Computed values

the study of doping limits (r²SCAN, against HSE06's band edges) predicts that GaAlTe3 in Cc has a n-type doping limit below the conduction-band bottom of 0.02 eV.
HSE06 hybrid DFT gives triclinic iron(II) hydrazinium sulfate (Fe(N2H5)2(SO4)2) in P-1 a calculated least direct gap of 4.22 eV.
r²SCAN+rVV10 gives monoclinic C12H13N3O6 in P21 an energy above hull of 354 meV/atom, a cohesive energy of 4.80 eV/atom and a density of 1.64 g/cm³.
PET-OMAD-S (machine-learned potential) predicts that Sr6SiGeO2 in Imm2 (at 2 GPa) has a lowest optical phonon at the zone centre (negative if imaginary) of 14.63 cm⁻¹.